Computed values

molybdenum diphosphide (MoP₂) in Pm | GGA-PBEsol | density: 5.47 g/cm³ | energy above competing phases: 199 meV/atom | states at Fermi level: 0.24 per eV per atom
Ca8Mn8AlSi7O32 in P1 | HSE06 | density: 3.47 g/cm³ | energy above competing phases: 14 meV/atom
aluminum monosulfide (AlS) in P6₃/mmc | optB86b-vdW | density: 2.24 g/cm³ | energy above competing phases: 28 meV/atom
CuZnCr₄Se₈ in F4̄3m | r²SCAN | density: 5.62 g/cm³ | energy above competing phases: 5 meV/atom | cohesive energy: 3.61 eV/atom | states at Fermi level: 0.36 per eV per atom
Sr₂CoNiGe₂N in Cm | r²SCAN | density: 5.72 g/cm³ | energy above competing phases: 56 meV/atom | cohesive energy: 4.18 eV/atom | states at Fermi level: 0.50 per eV per atom
BaMg₃Si₄O₁₂ in C2 | r²SCAN | density: 3.70 g/cm³ | energy above competing phases: 76 meV/atom | cohesive energy: 6.04 eV/atom
Ag₆NiF₁₂ in R3̄ | r²SCAN | density: 5.80 g/cm³ | energy above competing phases: 6 meV/atom | cohesive energy: 3.13 eV/atom | states at Fermi level: 0.38 per eV per atom
MgZr2Pd3 in P-3m1 | r²SCAN | density: 8.19 g/cm³
AgInP₄S₆ in P3 | r²SCAN | density: 2.84 g/cm³ | energy above competing phases: 31 meV/atom | cohesive energy: 3.38 eV/atom
Ti₂GaSi in P6₃/mmc | r²SCAN | density: 4.675 g/cm³ | mean distance to the nearest neighbour: 2.546 Å | lattice constant a: 3.409 Å | lattice constant c: 13.66 Å | mean distance from the Ti site to its 6 nearest neighbours: 2.610 Å
InTa3N4 in Pm-3m | r²SCAN | density: 13.23 g/cm³ | energy above competing phases: 690 meV/atom | cohesive energy: 6.13 eV/atom | states at Fermi level: 0.52 per eV per atom
NiIrGe₂ in Pmn2₁ | r²SCAN+rVV10 | density: 11.39 g/cm³ | energy above competing phases: -21 meV/atom | cohesive energy: 5.50 eV/atom | states at Fermi level: 0.16 per eV per atom
ScGaAl₂O₆ in Cm | r²SCAN | density: 4.17 g/cm³ | energy above competing phases: 51 meV/atom | cohesive energy: 6.20 eV/atom
SnTe₃ in P2₁/m | r²SCAN | density: 5.90 g/cm³ | energy above competing phases: 62 meV/atom | cohesive energy: 2.58 eV/atom | states at Fermi level: 0.04 per eV per atom
AgCuSnF₆ in P3̄1c | r²SCAN | density: 4.99 g/cm³
amorphous Si₂₀.₈Al₈.₂Sc₆.₈O₆₄.₂ | a learned potential | density: 2.551 g/cm³ | number density: 71.825 atoms/nm³ | mean coordination of the cations: 4.338
KMnBr₆ in R3̄ | r²SCAN | density: 3.670 g/cm³ | mean distance to the nearest neighbour: 2.561 Å | lattice constant a: 6.981 Å | mean distance from the Mn site to its 6 nearest neighbours: 2.432 Å
ZnPbHg₂SeTe₃ in Pmm2 | HSE06 | density: 6.833 g/cm³ | mean distance to the nearest neighbour: 2.733 Å | lattice constant a: 4.502 Å | lattice constant b: 10.03 Å | lattice constant c: 6.114 Å | mean distance from the Pb site to its 4 nearest neighbours: 3.126 Å
Pd3PtBi4 in Cm | r²SCAN | density: 13 g/cm³
amorphous Mo58Cu23Zr19 | r²SCAN (remark: a learned potential made the glass) | density: 8.90 g/cm³
GeSbTe₂I in R3̄m | r²SCAN | density: 5.66 g/cm³ | energy above competing phases: 35 meV/atom | cohesive energy: 2.60 eV/atom
Na₅TaO₅ in C2/c | r²SCAN | density: 4.09 g/cm³ | energy above competing phases: -1 meV/atom | cohesive energy: 4.71 eV/atom
Sc3Se5 in C2/m | r²SCAN+rVV10 | density: 4.58 g/cm³ | cohesive energy: 5.09 eV/atom
Rb₄RuO₅ in C2 | r²SCAN | density: 4.26 g/cm³ | energy above competing phases: 21 meV/atom | cohesive energy: 3.79 eV/atom